[a dielectric-dependent hybrid + SOC] β-Al0.75In0.5Ga0.75O3/β-Ga2O3 heterostructure on β-Ga2O3(010) (remark: this method failed a lab check: barrier for holes): valence-band edge of β-Al0.75In0.5Ga0.75O3 above that of β-Ga2O3 = 0.054 eV
[r2SCAN with HSE06 band edges] Rh2P on SiGe(100) (remark: this method failed its lab check): Schottky barrier to the conduction band = 0.59 eV, Schottky barrier to the valence band = 0.44 eV
[r²SCAN] SrAlON [Pca21, orthorhombic], 300 K: κL ∥ a (within one 100 nm grain) = 2.9 W m⁻¹ K⁻¹, κL along b in a single 100 nm grain = 2.0 W m⁻¹ K⁻¹, c-axis lattice thermal conductivity of a single 100 nm grain = 3.6 W m⁻¹ K⁻¹
[r²SCAN] CsBaPdO3 [C2/m, monoclinic]: net magnetic moment μ = 0.00 Bohr magnetons per atom
[r2SCAN+rVV10] Ag2AsSe2S [Cmc21]: mean net atomic charge of Ag from Bader analysis = 0.36 e, mean net atomic charge of As from Bader analysis = 0.71 e, mean net atomic charge of Se from Bader analysis = -0.43 e, mean net atomic charge of S from Bader analysis = -0.58 e
[r2SCAN + SOC] marcasite-type RuP2 [Pnnm, orthorhombic] (remark: The undoped crystal's own electrons and holes change the coefficient by 10 μV/K or more up to 10¹⁸ per cm³ at 600 K and up to 10¹⁹ at 900 K, and the second set's often at heavier doping and lower temperature too. Those values hang on the gap, and on giving electrons and holes the same relaxation time. r2SCAN usually makes a gap too narrow. HSE06 gives these bands a gap of 1.05 eV): intrinsic Seebeck coefficient along the c axis at 300 K = 422 uV/K, intrinsic Seebeck coefficient along the c axis at 600 K = 158 uV/K, intrinsic Seebeck coefficient along the c axis at 900 K = 29 uV/K
[r2SCAN+rVV10] Pnma Ru2Si(001) on P21/c NdPO4(010): minimum interfacial distance = 2.16 angstrom, interfacial dipole energy = 0.98 eV
[r²SCAN] CaY4Zn5 [P4/mmm]: reflectance at 450 nm = 48 %, reflectance at 550 nm = 50 %, reflectance at 633 nm = 50 %, reflectance at 650 nm = 50 %
[r²SCAN] PdAgAuAl [P4mm, tetragonal]: Pd 4d projected DOS at the Fermi level (states/eV per Pd atom) = 0.20, Ag 4d projected DOS at the Fermi level (states/eV per Ag atom) = 0.044, Au 5d projected DOS at the Fermi level (states/eV per Au atom) = 0.078, Al 3p projected DOS at the Fermi level (states/eV per Al atom) = 0.30
[r2SCAN+rVV10] K3NaMgCl6 [R-3c, rhombohedral]: potassium electric field gradient (Vzz) = -0.81 ×10²¹ V/m², EFG asymmetry parameter η at the K site = 0.83, K quadrupolar coupling magnitude = 1.18 MHz, highest-frequency K NQR line = 0.652 MHz, sodium electric field gradient (Vzz) = -0.58 ×10²¹ V/m², EFG asymmetry parameter η at the Na site = 0.00
[r2SCAN with HSE06 band edges] c-In2O3, P-on-In substitution, 24d (0.28, 0, 0.25), at the defect's most favourable chemical potentials (remark: further charges may be stable): formation energy in the +2 charge state with the Fermi level at the valence band maximum = -3.53 eV, formation energy in the +1 charge state with the Fermi level at the valence band maximum = -1.04 eV, formation energy in the 0 charge state with the Fermi level at the valence band maximum = 1.53 eV
[r²SCAN] EuNi2Cu3 [P6/mmm, hexagonal]: Fermi-level density of states = 0.94 per eV per atom